With DFT (PBE), we obtain for Ti₄Ru₂C₃N₃ (Pm, #6) a unit cell volume (Z = 1) of 121.0 Å³.
With MACE-MPA-0 (machine-learned potential), we obtain for Ba2CdS3 (Pnma) a unit cell volume of 697.8 Å³ and a number of atoms in the cell of 24.
Calculations on Mo₂Sb₃P₂ (Pmmm, #47) with r²SCAN+rVV10 yield a conventional cell volume of 297.5 Å³, a number of formula units Z of 2 and a volume per atom of 21.25 Å³.
With DFT-LDA, we obtain for In₂Al₄N₃P₃ (P3m1, #156) a volume of the unit cell of 197.8 Å³ and a number of atoms in the cell of 12.
With HSE06 hybrid DFT, we obtain for ordered Mg₀.₅Hg₀.₅Se (P3m1, #156) a unit cell volume (8 atoms) of 223.6 Å³.
Calculations on GeV₃OS₄ (P3, #143) with r²SCAN+rVV10 yield a unit-cell volume of 1195 Å³ and a number of formula units Z of 8.
Calculations on Lu2YC (R-3m) with r²SCAN+D4 yield a unit cell volume (hexagonal axes, 24 atoms) of 563.3 Å³ and a volume per atom of 23.47 Å³.
Calculations on CuAuTe (Cmcm, #63) with DFT (PBEsol) yield a unit cell volume (Z = 4) of 258.3 Å³.
Calculations on CuPdSe₂Cl (Pnma, #62) with r²SCAN+rVV10 yield a conventional cell volume of 396.8 Å³, a number of atoms in the cell of 20 and a volume per atom of 19.84 Å³.
With r²SCAN+rVV10, we obtain for Fe3AlGe2 (Cmmm) a unit cell volume (12 atoms) of 173.2 Å³.
With MEAM (force field), we obtain for Co₇Ni₂ (P-31m, #162) a unit cell volume of 99.24 Å³ and a number of formula units Z of 1.
Calculations on dysprosium orthogallate (P6₃cm, #185) with r2SCAN meta-GGA yield a cell volume V of 368.1 Å³ and a number of atoms in the cell of 30.
With r2SCAN meta-GGA, we obtain for Ti₂Ir₄CuGa (P4/mmm, #123) a unit cell volume of 111.8 Å³, a number of atoms in the cell of 8 and a volume per atom of 13.97 Å³.
With PET-OMat-S (machine-learned potential), we obtain for Co2PtPd5 (P4/mmm) a volume of the conventional unit cell of 115.4 Å³ and a number of formula units Z of 1.
With PET-OMat-S (machine-learned potential), we obtain for Ba2IrO4 (I4/mmm) a volume of the unit cell of 222.8 Å³, a number of formula units Z of 2 and a volume per atom of 15.91 Å³.
With r²SCAN+SOC, we obtain for TiNiCuAl (P-6m2) a unit cell volume (Z = 2) of 107.6 Å³.